First-principles data

| crystal | symmetry | case | method | remark | result |
|---|---|---|---|---|---|
| Sr₃Zn₂P₄ | #12 | - | DFT-r2SCAN | - | u_rms(P) along a at 298 K 0.087 angstrom; √⟨u_b²⟩ of P at 298 K 0.098 angstrom; rms thermal displacement of P atoms parallel to c at 298 K 0.089 angstrom |
| NaPrTiO₄ | #129 | electrons | r2SCAN with spin–orbit coupling | - | 300 K Seebeck coefficient when doped to 1e+18 carriers per cubic centimeter -566 uV/K; 300 K Seebeck coefficient when doped to 1e+19 carriers per cubic centimeter -368 uV/K; 300 K Seebeck coefficient when doped to 1e+20 carriers per cubic centimeter -171 uV/K; 300 K Seebeck coefficient when doped to 1e+21 carriers per cubic centimeter -28 uV/K |
| SrCaCdBiAs | #36 | - | r2SCAN+rVV10 | - | me* 0.24 m0 |
| Hf₂RuRh | #225 | - | DFT-PBEsol | - | cell volume per atom 16.7 Å³/atom |
| A15 V3Ge | Pm-3n | - | DFT-r2SCAN | - | reflectivity at 450 nm 59 %; reflectivity at 550 nm 59 %; reflectivity at 633 nm 60 %; reflectivity at 650 nm 60 % |
| ScHfPt | #62 | - | DFT-r2SCAN | - | Sc-3d N(EF) per eV per Sc atom 0.73; Hf-5d N(EF) per eV per Hf atom 0.52; Pt-5d N(EF) per eV per Pt atom 0.10 |
| CaYCuSi₃ | #69 | - | DFT-r2SCAN | - | principal EFG component Vzz at the Ca site 0.29 ×10²¹ V/m²; Ca-site field-gradient asymmetry parameter 0.96; magnitude of CQ(Ca) 0.289 MHz; max. NQR freq. (Ca) 0.056 MHz; principal EFG component Vzz at the Y site -1.13 ×10²¹ V/m²; Y-site field-gradient asymmetry parameter 0.21 |
| Ba₂Ni₂Si | #166 | - | r2SCAN+rVV10 | - | computed bandgap energy 0.00 eV |
| RhIr₂Zn | #12 | - | DFT-r2SCAN | - | CIELAB lightness L* 87; colour parameter a* 2; b* (CIELAB color) 4; metric chroma C*ab 4 |
| Ta₈O₁₃(SO₄)₈ | #148 | - | DFT-r2SCAN | - | spin-orbit-corrected cohesive energy E_coh 5.55 eV atom⁻¹ |
| Cu₂HgGeSe₂S₂ | #5 | electrons | r2SCAN with spin–orbit coupling | The undoped crystal's own electrons and holes change the coefficient by 10 μV/K or more up to 10¹⁸ per cm³ at 300 K, up to 10¹⁹ at 600 K and up to 10¹⁹ at 900 K, and the second set's often at heavier doping and lower temperature too. Those values hang on the gap, and on giving electrons and holes the same relaxation time. r2SCAN usually makes a gap too narrow. HSE06 gives these bands a gap of 0.74 eV | 300 K Seebeck coefficient when doped to 1e+18 carriers per cubic centimeter -110 uV/K; 300 K Seebeck coefficient when doped to 1e+19 carriers per cubic centimeter -55 uV/K; 300 K Seebeck coefficient when doped to 1e+20 carriers per cubic centimeter -48 uV/K |
| ZrSn₅N₈ | #166 | - | PET-OMat-S (machine-learned potential) | - | single-crystal elastic constant C44 87.09 GPa; polycrystalline Poisson's ratio ν (Hill average) 0.250; polycrystalline longitudinal elastic wave velocity vl 6.457 km/s; transverse elastic wave velocity in the polycrystal 3.726 km/s; θD from the mean sound velocity 514.7 K |
| CuGaSe₂(110) [I4̄2d]/CaMg₂Sb₂(0001) [P3̄m1] | - | - | r2SCAN+rVV10 | - | ideal work of separation 0.72 J m⁻²; shortest film–substrate distance 2.50 angstrom; interfacial dipole shift 1.26 eV |
| C₁₀H₁₁MnO₃ | #11 | - | r2SCAN+rVV10 shifted to the HSE06 gap | - | direct optical absorption onset E_onset at 1 μm⁻¹ 5.03 eV; computed absorption onset energy minus bandgap 0.03 eV; direct optical absorption onset E_onset at 10 μm⁻¹ 5.08 eV; direct-transition absorption coefficient α(589 nm) 0.00 per μm; ideal solar cell efficiency for a 0.5 μm thick absorber with direct absorption only 0.0 % |
| monolayer SnSe2 on TiN(110) | - | - | r2SCAN+rVV10 | the sheet didn't stay whole | unrelaxed separation energy per unit area 4.260 J m⁻²; interlayer distance 2.38 angstrom; WF of the contact 3.085 eV; vacuum level shift on adding the 2D layer 2.009 eV |
| Ca₃PtN | #62 | - | DFT-r2SCAN | - | plasma frequency ωp 2.82 eV; root-mean-square Fermi velocity 3.44 ×10⁵ m/s; ρ0λ product 23.6 ×10⁻¹⁶ Ω m²; ħω_p,min 2.77 eV; plasma frequency along the direction where it is highest 2.91 eV; ρλ product along the best axis 21.3 ×10⁻¹⁶ Ω m² |
| RhAl2 | I4/mmm | - | DFT-r2SCAN | - | plasma frequency ωp 4.65 eV; root-mean-square Fermi velocity 6.64 ×10⁵ m/s; ρ0λ product 15.2 ×10⁻¹⁶ Ω m²; ħω_p,min 4.16 eV; plasma frequency along the direction where it is highest 4.88 eV; ρλ product along the best axis 14.1 ×10⁻¹⁶ Ω m² |
| LaPd₂SnSb | #129 | - | DFT-r2SCAN | - | principal EFG component Vzz at the La site -0.08 ×10²¹ V/m²; La-site field-gradient asymmetry parameter 0.00; magnitude of CQ(La) 0.414 MHz; max. NQR freq. (La) 0.089 MHz; principal EFG component Vzz at the Sn site 0.56 ×10²¹ V/m²; Sn-site field-gradient asymmetry parameter 0.00 |
| La₃Zr | #139 | - | DFT-r2SCAN | - | unscreened intraband plasma energy 4.11 eV; energy of the lowest plasmon mode 10.36 eV; plasmonic figure of merit −ε′/ε″ at 633 nm 0.61; opaque-surface solar absorptance α_sol 27 %; daylight transmittance of a 10 nm film 17 %; hyperbolic spectral bandwidth Δ(ħω) 0.00 eV |
| Sr₂Ir₄Ge₃Sb | #115 | - | DFT-r2SCAN | - | Sr-4d N(EF) per eV per Sr atom 0.40; Ir-5d N(EF) per eV per Ir atom 0.45; Ge-4s N(EF) per eV per Ge atom 0.044; Ge-4p N(EF) per eV per Ge atom 0.30; Sb-5s N(EF) per eV per Sb atom 0.027; Sb-5p N(EF) per eV per Sb atom 0.47 |
| WC(101̄0) [P6̄m2]/MgAg(100) [Pm3̄m] | - | - | r2SCAN+rVV10 | - | ideal work of separation 2.55 J m⁻²; shortest film–substrate distance 2.17 angstrom; CPD 1.91 eV |
| KC₂N₂Br | #12 | - | AFQMC | - | cohesive energy (E_coh) 4.433 eV atom⁻¹ |
| ordered In₁.₅Al₀.₅S₃ | #8 | under an applied pressure of 4 GPa | rVV10 | - | lowest Γ-point phonon frequency excluding acoustic modes (imaginary reported as negative) -36.97 1/cm |
| RbYMo₂O₈ | #164 | - | DFT-r2SCAN | - | E_form -2.61 eV atom⁻¹ |